Calculated properties

Crystal & Space group & System & Method & Remark & Result \\
\hline
HfZrAsP & R3m & - & GGA-PBEsol & without LO-TO splitting & highest phonon wavenumber at q = 0 (without LO–TO splitting) 388 cm⁻¹ \\
SrHfO3 & Pnma & - & r2SCAN + spin-orbit coupling & - & energy separation of the spin-split valence bands 0.00 meV; linear spin-splitting coefficient for holes 0.00 eV Å; spin-orbit split-off energy of the conduction band 0.25 eV; spin-splitting energy ΔE (CB) 0.00 meV; CB spin-splitting coefficient α 0.00 eV Å \\
YNi$_2$Sn & P6$_3$/mmc & - & r2SCAN meta-GGA & - & Sn-site V$_{zz}$ 16.5 ×10²¹ V/m²; EFG asymmetry parameter η at the Sn site 0.00 \\
ZnCm2TiO6 & P21/c & - & r2SCAN meta-GGA & - & separation of the two highest valence bands in the VBM spin channel 0.00 eV \\
Cr$_2$AlB & P6$_3$/mmc & uniaxially strained by +0.8% along [11-20] & GGA-PBEsol & - & frequency of the lowest Γ-point optical mode (negative values denote imaginary frequencies) 114.8 cm⁻¹ \\
Ge$_4$SiS$_6$ & Cc & - & r2SCAN+rVV10 shifted to the HSE06 gap & - & calculated excess of the optical onset over the energy gap 0.20 eV; photon energy at which the direct absorption coefficient reaches 10 μm⁻¹ 2.67 eV; absorption coefficient at 589 nm from direct transitions 0.00 per μm; theoretical maximum power conversion efficiency of a 0.5 μm thick solar cell from direct absorption 13.6 % \\
BaGa$_2$I$_4$ & C2/m & - & r2SCAN+rVV10 shifted to the HSE06 gap & - & n$_∞$ 2.21; ε$_∞$ 4.90; n at 589 nm 2.35; static electronic birefringence 0.071; Δn at 589 nm 0.082; Abbe value 11 \\
CdH$_{10}$C$_8$O$_{12}$ & P-1 & - & r2SCAN+rVV10 & - & elastic tensor component C$_{24}$ 12.9 GPa; elastic tensor component C$_{25}$ -5.4 GPa; elastic tensor component C$_{26}$ -26.5 GPa; elastic tensor component C$_{34}$ 12.9 GPa; elastic tensor component C$_{35}$ 5.2 GPa; elastic tensor component C$_{36}$ -1.7 GPa \\
Ni$_3$RuSi$_2$ & Pmc2$_1$ & (102)-oriented surface, ISPIN = 1 & r2SCAN meta-GGA & - & surface energy σ 2.07 J/m2 \\
Zr$_2$Sb & Pnma & - & r2SCAN meta-GGA & - & intraband plasma frequency 2.56 eV; v$_F$,rms 2.78 ×10⁵ m/s; ρ$_{0λ}$ product 22.2 ×10⁻¹⁶ Ω m²; minimum plasma frequency 2.25 eV; largest intraband plasma frequency 3.05 eV; electrical resistivity times electron mean free path (ρ·λ) for transport along the best axis 16.0 ×10⁻¹⁶ Ω m² \\
LaSiP3 & P21/c & at 300 K & r2SCAN meta-GGA & - & 50% quantile of the κ$_L$-weighted phonon frequency distribution 46 cm⁻¹; 90% quantile of the κ$_L$-weighted phonon frequency distribution 132 cm⁻¹ \\
ZrNbN$_2$ & P4/mmm & shear strain of +1.12% between the [110] and [001] directions & optB88-vdW & - & mean density of states in a window of roughly ±0.2 eV centred on E$_F$ 0.462 states/eV per atom; mean Fermi velocity ⟨v$_F$⟩ 8.085 10⁵ m/s; E(ε) − E(0) 0.378 meV/atom; shear stress σ$_s$ 1.037 GPa \\
SrMn$_2$Sb$_2$ & P-3m1 & (10-11)-oriented surface, Mn-terminated, with Sb beneath & r2SCAN+rVV10 & - & surface energy σ 0.58 J/m2 \\
SrMoF5 & C2/c & - & r2SCAN+U and HSE06 & - & ε$_∞$ 2.13; ionic part of the relative permittivity 2.96; refractive index (RI) 1.46; birefringence Δn 0.012; below-gap reflectance 0.035; electronic polarizability 8.02 Å³ per formula unit \\
In$_4$SbPBi$_2$ & I-4 & - & GGA-PBEsol & - & atomic volume 33.5 Å³/atom \\
YRh & Cmcm & - & r2SCAN+rVV10 & - & modulus of rigidity 32 GPa; modulus of elasticity in tension 86 GPa \\
In$_4$SeS & Amm2 & - & r2SCAN meta-GGA & - & mean density of states in a window of roughly ±0.4 eV centred on E$_F$ 0.239 states/eV per atom \\
Nb$_4$CN$_3$ & P2/m & - & PBEsol+DMFT & - & max. long-lived d moment (PM state) 0.058 μ_B; instantaneous d-shell moment (maximum over sites) 1.607 μ_B; quasiparticle mass renormalisation 1.075 \\
PbAc$_2$Br$_2$ & R-3m & - & r2SCAN+rVV10 & - & monolayer ionization energy 4.11 eV; monolayer EA 3.42 eV; layer thickness z$_{max}$ − z$_{min}$ from atomic coordinates 7.15 Å; monolayer strain on release from the crystal -0.3 %; centre-to-centre layer separation in the crystal 9.91 Å; shortest interlayer contact distance d$_{min}$ 3.94 Å \\
MgPt$_9$Zn$_2$ & P4/mmm & - & r2SCAN meta-GGA & - & unscreened free-carrier plasma energy ħω_p 5.94 eV; lowest of the three principal unscreened plasma energies 5.64 eV; plasmonic FOM (−Re ε/Im ε) at 633 nm 0.27; solar absorptance α$_s$ (opaque) 31 %; daylight transmission at 10 nm thickness 16 %; hyperbolic bandwidth 0.00 eV \\
SrTi(BO$_3$)$_2$ & R-3 & - & r2SCAN meta-GGA & - & B$_0$ 120 GPa \\
Sc$_5$AgAl$_4$ & P4/mmm & - & r2SCAN meta-GGA & - & Sc 3d contribution to N(E$_F$) in states per eV per Sc atom 0.89; Ag 4d contribution to N(E$_F$) in states per eV per Ag atom 0.19; Al 3p contribution to N(E$_F$) in states per eV per Al atom 0.19 \\
ZnCoF$_6$ & R-3 & - & r2SCAN+U & - & rms atomic displacement of zinc per Cartesian direction at 298 K 0.090 Å; rms atomic displacement of cobalt per Cartesian direction at 298 K 0.076 Å; rms atomic displacement of fluorine per Cartesian direction at 298 K 0.108 Å \\
LiMg$_8$Mn$_2$ScV$_3$O$_{15}$ & Cm & - & r2SCAN+U & - & decomposition energy (negative if stable) 41 meV/atom \\